[r2SCAN+rVV10] pyrite-type MgTe2: distance to the next valence band = 0.00 eV
[r²SCAN] monoclinic AlSrF5 (C2/c): mean Bader basin volume (Sr) = 16.7 Å³, mean Bader basin volume (Al) = 3.1 Å³, mean Bader basin volume (F) = 16.2 Å³
[HSE06 with spin–orbit coupling] Al0.25In0.75P/ZnSe heterostructure, pseudomorphic on Ge(110): hole barrier from the first layer into the second = 0.480 eV, computed first layer's gap = 1.922 eV, computed second layer's gap = 2.319 eV
[r²SCAN] monoclinic Ga4Sr5Ba (C2/m): elastic constant (C11) = 42.1 GPa, elastic constant (C12) = 14.2 GPa, elastic constant (C13) = 13.4 GPa, elastic constant (C22) = 38.5 GPa, elastic constant (C23) = 16.6 GPa, elastic constant (C33) = 45.6 GPa
[GAM] rhombohedral AuRb2F (R-3m) (remark: without LO-TO splitting): highest zone-center phonon = 152 cm-1
[r²SCAN] tetragonal Al8Ag4CaSi(203) (P4mm): surface energy = 1.11 J/m2
[r²SCAN] orthorhombic Sc3B5O12 (Pmna): mean Bader basin volume (Sc) = 8.4 Å³, mean Bader basin volume (B) = 1.1 Å³, mean Bader basin volume (O) = 11.5 Å³
[r²SCAN] rhombohedral GaScO3 (R-3): strongest infrared line = 426 cm-1, strongest infrared line's intensity = 1691 km/mol, total infrared intensity = 4782 km/mol, highest polar longitudinal frequency = 718 cm-1
[r2SCAN+rVV10] orthorhombic InSr3P3 (Cmce): computed band gap = 1.03 eV
[DD-RSH-CAM] K4HClBr2 (P2/m): computed smallest direct gap = 6.962 eV
[r²SCAN] hexagonal Sm5Ge3C (P6_3/mcm): mean Bader basin volume (Sm) = 20.1 Å³, mean Bader basin volume (Ge) = 33.4 Å³, mean Bader basin volume (C) = 17.7 Å³
[r2SCAN+rVV10] monoclinic NpTlLiCl5 (C2/c): energy above hull = 80 meV/atom, cohesive energy = 3.95 eV/atom, density = 4.41 g/cm³, formation energy with spin-orbit coupling = -1.968 eV/atom
[r²SCAN] monoclinic Ag6ScY2 (C2/m) (remark: elastically unstable): elastic constant (C11) = 141 GPa, elastic constant (C12) = 38.0 GPa, elastic constant (C13) = 72.9 GPa, elastic constant (C22) = 125 GPa, elastic constant (C23) = 51.4 GPa, elastic constant (C33) = 137 GPa
[HSE06 with spin–orbit coupling] orthorhombic BaGeN2 (Cmce), p-type conduction: Seebeck coefficient at 900 K (doping 1e+18 per cm³) = 770 μV/K, Seebeck coefficient at 900 K (doping 1e+19 per cm³) = 572 μV/K, Seebeck coefficient at 900 K (doping 1e+20 per cm³) = 376 μV/K, Seebeck coefficient at 900 K (doping 1e+21 per cm³) = 201 μV/K
[r2SCAN+rVV10 with HSE06 band edges] CuHg2AlSe4 (I-4), Hg on Cu's site: transition level above valence band (+1/0) = 0.87 eV, transition level below conduction band (+1/0) = 0.00 eV
[r2SCAN+D4] tetragonal AlCs2Cl5 (I4mm): static dielectric constant = 4.7
[HSE] hexagonal CrWSi4 (P6_422): computed least direct gap = 1.15 eV
[HSE] orthorhombic Cu5Au3 (Cmmm) (remark: without LO-TO splitting): highest zone-center phonon = 195 cm-1
[r²SCAN] monoclinic InPt2Sr8 (C2/m): computed band gap with spin-orbit coupling = 0.00 eV
[r2SCAN+U] orthorhombic VTi3O8 (C222): shear modulus = 52 GPa
[r2SCAN and r2SCAN+rVV10] Ba2YInTe5 (Cmc21) (remark: signs depend on the cell's orientation): electrons' part of the Pockels coefficient (r13) = 4.26 pm/V, electrons' part of the Pockels coefficient (r51) = 4.40 pm/V, electrons' part of the Pockels coefficient (r23) = -1.23 pm/V, electrons' part of the Pockels coefficient (r42) = -1.13 pm/V, electrons' part of the Pockels coefficient (r33) = -0.36 pm/V
[r²SCAN] hexagonal LaS3H3 (P6_3/m): rms displacement at 298 K (La, c) = 0.095 Å, rms displacement at 298 K (La, perpendicular to c) = 0.110 Å, rms displacement at 298 K (H, c) = 0.271 Å, rms displacement at 298 K (H, perpendicular to c) = 0.210 Å, rms displacement at 298 K (S, c) = 0.124 Å, rms displacement at 298 K (S, perpendicular to c) = 0.121 Å
[PET-OMat-S (machine-learned potential)] cubic TaFeSr2O6 (Fm-3m) (remark: not the ground state): lowest optical phonon at the zone centre (negative if imaginary) = -85.31 cm⁻¹
[r2SCAN+U shifted to the HSE06 gap] monoclinic V2CoHgO7 (C2): refractive index at long wavelengths = 2.23, electronic permittivity = 4.95, refractive index at 589 nm = 2.34, birefringence at long wavelengths = 0.194, birefringence at 589 nm = 0.224, Abbe number = 13